{"compound": "TaCa₂RbO₅", "space_group": "Immm, orthorhombic", "method": "r2SCAN", "volume of the unit cell (Z = 2) [Å³]": 264.9, "volume per atom [Å³]": 14.72}
{"compound": "AgMoCl₆", "space_group": "R3̄, rhombohedral", "method": "PET-OMat-S (machine-learned potential)", "cell volume (hexagonal axes, Z = 3) [Å³]": 608.3}
{"compound": "VScAsPO₈", "space_group": "Cm, monoclinic", "method": "r2SCAN", "unit cell volume (Z = 2) [Å³]": 280.4, "volume per atom [Å³]": 11.68}
{"compound": "GaBr₂O₆Cl", "space_group": "P1, triclinic", "method": "r2SCAN", "unit cell volume (Z = 1) [Å³]": 182.2}
{"compound": "double perovskite CrFeLa₂O₆", "space_group": "R3̄, rhombohedral", "method": "r2SCAN+rVV10", "cell volume V (hexagonal axes) [Å³]": 353.7, "number of atoms in the cell": 30}
{"compound": "RaTeSe₂", "space_group": "Pm, monoclinic", "method": "r2SCAN+rVV10", "unit cell volume [Å³]": 131.7, "number of formula units Z": 1, "volume per atom [Å³]": 32.93}
{"compound": "GaHgZnV", "space_group": "I4/mmm, tetragonal", "method": "r2SCAN", "cell volume V (32 atoms) [Å³]": 502.1}
{"compound": "RuWSi", "space_group": "F4̄3m, cubic", "method": "LDA", "unit-cell volume (Z = 4) [Å³]": 189.0, "volume per atom [Å³]": 15.75}
{"compound": "SiGe₉", "space_group": "Imm2, orthorhombic", "method": "GFN1-xTB (tight binding)", "unit cell volume [Å³]": 482.5, "number of formula units Z": 2, "volume per atom [Å³]": 24.12}
{"compound": "AuCu3-type UGe₃", "method": "PBE", "unit cell volume (4 atoms) [Å³]": 74.24}
{"compound": "Ge₅SiN₈", "space_group": "Pm, monoclinic", "method": "PET-MAD-S 1.6 (machine-learned potential)", "cell volume [Å³]": 167.5, "number of formula units Z": 1}
{"compound": "Er2Mg3Ru", "space_group": "P4/mmm", "method": "r2SCAN", "unit-cell volume (Z = 1) [Å³]": 138.2, "volume per atom [Å³]": 23.04}
{"compound": "MoNb₂TiO₆", "space_group": "R3, rhombohedral", "method": "MACE-MPA-0 (machine-learned potential)", "remark": "doubtful: it relaxed to a cell whose proportions differ from the given one's by over 8%", "unit-cell volume (hexagonal axes, Z = 3) [Å³]": 365.4}
{"compound": "Zn₄MgSe₂Te₃", "space_group": "R3m, rhombohedral", "method": "SevenNet-l3i5 (machine-learned potential)", "unit cell volume (hexagonal axes) [Å³]": 842.8, "number of formula units Z": 3, "volume per atom [Å³]": 28.09}
{"compound": "Ni₇Co₂Fe₃", "space_group": "Amm2, orthorhombic", "method": "PBEsol", "unit cell volume [Å³]": 253.8, "number of atoms in the cell": 24}
{"compound": "ZnMgO₂", "space_group": "P4/mmm, tetragonal", "method": "MACE-MPA-0+D3(BJ) (machine-learned potential)", "unit cell volume [Å³]": 38.72, "number of formula units Z": 1, "volume per atom [Å³]": 9.680}
{"compound": "AlNi₂O₄", "space_group": "I4₁/amd, tetragonal", "method": "PET-OMat-S (machine-learned potential)", "remark": "not the ground state; doubtful", "volume of the conventional unit cell [Å³]": 275.2, "number of atoms in the cell": 28}
{"compound": "Nb₂Ba₄O₉", "space_group": "P6₃/m, hexagonal", "method": "r2SCAN", "volume of the conventional unit cell (Z = 2) [Å³]": 531.4}
{"compound": "CuThAsO", "space_group": "P4/nmm, tetragonal", "method": "r2SCAN", "volume of the unit cell (8 atoms) [Å³]": 133.0}
{"compound": "GeSiC", "space_group": "Cm, monoclinic", "method": "HSE06", "unit-cell volume [Å³]": 169.4, "number of atoms in the cell": 12}
{"compound": "Nb₃Ta₅", "space_group": "P4/mmm, tetragonal", "method": "PET-OMAD-S (machine-learned potential)", "cell volume V (8 atoms) [Å³]": 141.0}
{"compound": "NaCe3GeS7", "space_group": "P63", "method": "r2SCAN", "conventional cell volume (24 atoms) [Å³]": 544.8}
{"compound": "SbPO₂F₄", "space_group": "C2, monoclinic", "method": "r2SCAN+D4", "conventional cell volume [Å³]": 243.4, "number of atoms in the cell": 16, "volume per atom [Å³]": 15.21}
{"compound": "discandium carbide (Sc₂C)", "space_group": "P3̄m1, trigonal", "method": "PBE", "unit-cell volume (3 atoms) [Å³]": 54.22, "volume per atom [Å³]": 18.07}